With DFT (r2SCAN), we obtain for AgPdRhO4 (Imma) an energy above hull of 43 meV/atom, a cohesive energy of 4.01 eV/atom and a density of 7.35 g/cm³.

With DFT (r2SCAN), we obtain for Sc2Pd3Ga (P-3m1) an electrons per atom (filled shells, Sc 3d) of 1.7, a band centre from the Fermi level (filled shells, Sc 3d) of -2.68 eV, an electrons per atom (filled shells, Pd 4d) of 9.3, a band centre from the Fermi level (filled shells, Pd 4d) of -3.66 eV, an electrons per atom (filled shells, Ga 4s) of 1.2 and a band centre from the Fermi level (filled shells, Ga 4s) of -6.86 eV.

Calculations on GdIn4 intermetallic (P2_1/m, No. 11) with DFT (PBEsol) yield a net magnetic moment of 1.4 μB/atom.

Calculations on the yttrium scandium indium nitride Y2ScInN4 (P4/mmm, No. 123) with DFT (r2SCAN) yield a formation energy of -1.4 eV/atom.

Calculations on ScRu2Ge (P4/mmm) with DFT (r2SCAN) yield a quadrupole coupling size (Ru) of 46.3 MHz, a highest NQR line (Ru) of 12.4 MHz, a field gradient Vzz (Ge) of 6.63 ×10²¹ V/m², a field gradient's asymmetry (Ge) of 0.00, a quadrupole coupling size (Ge) of 31.4 MHz and a highest NQR line (Ge) of 5.24 MHz.

Calculations on ordered Cd0.9375Zn0.0625Se (Im-3m, No. 229) with B3LYP yield a formation energy of -0.6 eV/atom.

With PBE0, we obtain for a neutral F vacancy (site 1 of 2) in KBaVF6 (P3m1) (27-atom cell) a calculated gap between filled and empty levels of 0.873 eV, a net spin moment of the cell of 7 μB and a largest spin moment on one atom of 2.264 μB.

Calculations on C7H12N2O3 (P-1, No. 2) with r2SCAN+rVV10 yield an elastic constant (C45) of -0.6 GPa, an elastic constant (C46) of 1.3 GPa and an elastic constant (C56) of 0.0 GPa.

Calculations on LuB2C2 (P4/mbm, No. 127) with HSE06 + SOC yield a undoped Seebeck coefficient (300 K) of -4 μV/K, a undoped Seebeck coefficient (600 K) of -8 μV/K and a undoped Seebeck coefficient (900 K) of -10 μV/K.

Calculations on Sr2Pt4Zn3Al intermetallic (P-4m2, No. 115) with vdW-DF3-opt2 (remark: doubtful: it includes the strain energy of another functional's geometry) yield a formation energy of -0.8 eV/atom.

Calculations on Al2ZnSeS3 (P1, No. 1) with DFT (r2SCAN) (remark: signs depend on the cell's orientation) yield a piezoelectric strain coefficient (d11) of 0.1 pC/N, a piezoelectric strain coefficient (d12) of 0.0 pC/N, a piezoelectric strain coefficient (d13) of 0.1 pC/N, a piezoelectric strain coefficient (d14) of -2.9 pC/N, a piezoelectric strain coefficient (d15) of -0.2 pC/N and a piezoelectric strain coefficient (d16) of 0.0 pC/N.

Calculations on Ti3Bi6TeO18 (P1, No. 1) with DFT (r2SCAN) yield a formation energy of -2.0 eV/atom.